[r²SCAN with HSE06 band edges] double perovskite Ba2YSbO6 in Fm-3m, Ba on Y's site (remark: further charges may be stable): charge-state transition level (+/-) under the CBM = 5.24 eV
[r²SCAN with HSE06 band edges] wolframite-type magnesium wolframate in P2/c, Fe_Mg (remark: further charges may be stable): charge-state transition level (3+/2+) under the CBM = 4.12 eV, charge-state transition level (2+/+) under the CBM = 4.09 eV, charge-state transition level (+/0) referenced to the VBM = 3.06 eV, charge-state transition level (+/0) under the CBM = 1.79 eV
[r²SCAN with HSE06 band edges] ordered PbZr0.5Ti0.5O3 in P4mm, N_O, crystallographic site 4d, (x, y, z) = (0.26, 0.26, 0.35): charge-state transition level (3+/2+) under the CBM = 2.97 eV
[r²SCAN with HSE06 band edges] bixbyite In2O3 in Ia-3, H on O's site (remark: further charges may be stable): charge-state transition level (+/0) under the CBM = 0.03 eV
[r²SCAN with HSE06 band edges] divanadium pentoxide (V2O5) in Cc, O_i (remark: further charges may be stable): charge-state transition level (3+/2+) under the CBM = 2.12 eV, charge-state transition level (2+/0) referenced to the VBM = 1.99 eV, charge-state transition level (0/2-) referenced to the VBM = 2.15 eV, charge-state transition level (0/2-) under the CBM = 0.83 eV
[r²SCAN with HSE06 band edges] strontium orthogermanate (Sr2GeO4) in Pna2_1, O_i (remark: further charges may be stable): charge-state transition level (2+/+) under the CBM = 5.07 eV, charge-state transition level (+/0) referenced to the VBM = 0.98 eV, charge-state transition level (+/0) under the CBM = 4.49 eV, charge-state transition level (0/2-) referenced to the VBM = 2.44 eV, charge-state transition level (0/2-) under the CBM = 3.04 eV
[HSE06] alpha-gallium mononitride, Ge_Ga (remark: further charges may be stable): charge-state transition level (+/0) under the CBM = 0.03 eV [observed: GaN (P63mc): defect level below the conduction band 30 meV (for Ge, donor, Ga site, optical studies)]
[HSE06] takedaite (tricalcium borate), B_i (remark: further charges may be stable): charge-state transition level (3+/+) under the CBM = 4.36 eV, charge-state transition level (+/0) under the CBM = 1.75 eV, charge-state transition level (0/-) under the CBM = 1.53 eV